Co2Cr2VNb3 (Fmm2) was studied in r2SCAN, where its unit cell volume (32 atoms) equals 440.2 Å³.